Simulation summary

- Cd2AlTaO6 (No. 148): DFT (r2SCAN) unit cell volume (hexagonal axes) 329.1 Å³, number of formula units Z 3
- LiYPdPb (No. 216): DFT (r2SCAN) unit cell volume (Z = 4) 314.2 Å³, volume per atom 19.64 Å³
- Ga2AlPSe3 (No. 8): MACE-MPA-0 (machine-learned potential) conventional cell volume (14 atoms) 338.5 Å³, volume per atom 24.18 Å³
- LiTlMoF6 (No. 149): PET-OMat-S (machine-learned potential) unit cell volume (9 atoms) 158.8 Å³